Calculated properties

We ran r²SCAN on orthorhombic Sc$_{3}$RuSi$_{3}$ (Pnma) and found that its energy above the convex hull is 0.0 meV per atom, its cohesive energy (E$_{coh}$) is 5.55 eV/atom, its DOS(E$_{F}$) is 0.44 per eV per atom, its unrenormalized Sommerfeld coefficient γ$_{0}$ is 7.28 mJ/(mol K²) and its calculated density is 4.44 g/cm³.